triclinic ordered K0.5Na0.5BS2 (P-1, #2) by DFT-r2SCAN -> conventional cell volume 332.6 Å³, number of atoms in the cell 16, volume per atom 20.79 Å³
tetragonal NbRuCu intermetallic (I4mm, #107) by r2SCAN+rVV10 -> cell volume (Z = 2) 87.44 Å³
monoclinic BiSbSe2Cl2 (Pm, #6) by DFT (LDA) -> unit cell volume (Z = 1) 163.1 Å³, volume per atom 27.18 Å³
trigonal Ba2Au intermetallic (P-3m1, #164) by DFT-r2SCAN -> unit cell volume 151.5 Å³, number of formula units Z 1
cubic potassium hexabromostannate (Fm-3m, #225) by DFT (LDA) -> unit cell volume (Z = 4) 1078 Å³, volume per atom 29.94 Å³
BaPd2As2 (P4/mmm) by DFT-PBEsol -> conventional cell volume 105.8 Å³, number of atoms in the cell 5
Pd2AuSn2 (P-3m1) by DFT-HSE06 -> volume of the conventional unit cell (5 atoms) 98.56 Å³, volume per atom 19.71 Å³
orthorhombic CsTmCdTe3 (cesium thulium cadmium telluride) (Cmcm, #63) by vdW-DF3-opt2 -> unit cell volume (24 atoms) 860.6 Å³
tetragonal ordered In0.8Al0.2P (I-4m2, #119) by DFT-PBEsol -> cell volume 486.1 Å³, number of atoms in the cell 20
r-Al2Ti by MEAM (force field) -> unit cell volume 395.5 Å³, number of atoms in the cell 24
CsFeF4 (I-42m) by r2SCAN+U -> unit cell volume (12 atoms) 286.0 Å³, volume per atom 23.83 Å³
trigonal LuAgTe2 (lutetium silver telluride) (P3m1, #156) by DFT-r2SCAN -> unit cell volume (4 atoms) 123.7 Å³
rhombohedral Pb4SnSe4Te (R3m, #160) by r2SCAN+rVV10 -> conventional cell volume (hexagonal axes, Z = 3) 884.5 Å³
tetragonal IrPtNiAl3 intermetallic (P4mm, #99) by DFT-PBE -> cell volume (6 atoms) 81.21 Å³, volume per atom 13.54 Å³
trigonal SrMgZn2Ga2 intermetallic (P-3m1, #164) by PET-OMat-S (machine-learned potential) -> volume of the conventional unit cell (6 atoms) 128.4 Å³
wurtzite CdTe (P63mc) by SevenNet-0 (machine-learned potential) -> cell volume 145.7 Å³, number of formula units Z 2, volume per atom 36.43 Å³
tetragonal LiAlTe2 (lithium aluminum telluride) (P4_12_12, #92) by DFT-r2SCAN -> unit cell volume (Z = 4) 501.4 Å³
trigonal Cs2SeO3 (cesium selenite) (P-3m1, #164) by r2SCAN+rVV10 -> unit cell volume (12 atoms) 291.1 Å³
sinoite (disilicon dinitride oxide) by DFT-PBE -> unit cell volume 243.4 Å³, number of formula units Z 4, volume per atom 12.17 Å³
Ge3SeTe2 (Pmmn) by MACE-MPA-0 (machine-learned potential) -> volume of the unit cell (Z = 2) 311.2 Å³
orthorhombic SnSi2CGe2 (Imm2, #44) by optB88-vdW -> volume of the conventional unit cell 240.4 Å³, number of atoms in the cell 12, volume per atom 20.03 Å³
monoclinic K2Cd3SnP4 (potassium cadmium tin phosphide) (Cm, #8) by DFT-r2SCAN -> volume of the unit cell 521.0 Å³, number of atoms in the cell 20
KCu3Te3 (R-3) by DFT-HSE06 -> conventional cell volume (hexagonal axes) 1166 Å³, number of formula units Z 6
rhombohedral LiBiTe2 (lithium bismuth telluride) (R-3m, #166) by r2SCAN+D4 -> conventional cell volume (hexagonal axes, 12 atoms) 353.0 Å³
tetragonal ordered CdS0.25Se0.75 (P4/mmm, #123) by r2SCAN+rVV10 -> conventional cell volume (8 atoms) 176.8 Å³, volume per atom 22.10 Å³
orthorhombic Mn5Co6Ge (manganese cobalt germanide) (Immm, #71) by PET-OMat-S (machine-learned potential) -> unit cell volume 277.2 Å³, number of formula units Z 2
orthorhombic MoMnSi (molybdenum manganese silicide) (Pnma, #62) by DFT-r2SCAN -> unit cell volume (12 atoms) 162.6 Å³
monoclinic NbAs2 (niobium diarsenide) (C2/m, #12) by DFT (LDA) -> conventional cell volume (Z = 4) 209.5 Å³
rhombohedral SrMgTe2 (strontium magnesium telluride) (R-3m, #166) by r2SCAN+rVV10 -> cell volume V (hexagonal axes, 12 atoms) 375.0 Å³, volume per atom 31.25 Å³
In2Al2Ga2Te5Se (Cm) by HSE06+D3 -> unit cell volume (24 atoms) 767.6 Å³
monoclinic C18H10Cl2N2O4 (P2_1/c, #14) by PET-OMAD-S+D3(BJ) (machine-learned potential) -> cell volume 710.7 Å³, number of formula units Z 2
hexagonal BaAuSb (barium gold antimonide) (P-6m2, #187) by r2SCAN+rVV10 -> conventional cell volume (Z = 1) 92.34 Å³